According to r2SCAN, LaNiPdGe<sub>2</sub> (I-4m2) has an unscreened free-carrier plasma energy ħω_p of 4.69 eV, a smallest principal value of unscreened ħω_p of 4.18 eV, a lowest plasmon frequency of 14.30 eV, a solar absorptance α<sub>s</sub> (opaque) of 46 %, a luminous transmittance of a 10 nm thick film of 34 % and an energy width ΔE of the hyperbolic window of 0.00 eV. At the r2SCAN level, BaIr2 (P6/mmm) shows an unscreened free-carrier plasma energy ħω_p of 3.94 eV, a smallest principal value of unscreened ħω_p of 1.03 eV, a lowest plasmon frequency of 10.58 eV, a solar absorptance α<sub>s</sub> (opaque) of 54 %, a luminous transmittance of a 10 nm thick film of 27 % and an energy width ΔE of the hyperbolic window of 0.19 eV.